Computed values

At the DFT (r2SCAN) level, Sr₄Pd₂Zn [Cm] shows a plasma frequency of 2.28 eV, a Fermi velocity v_F (rms) of 3.71 ×10⁵ m/s, a lowest plasma frequency ω_p of 2.06 eV and a largest principal plasma frequency of 2.62 eV.
According to DFT (r2SCAN), Co₂IrPd₆Pt [P4/mmm] has a formation enthalpy of -0.01 eV per atom.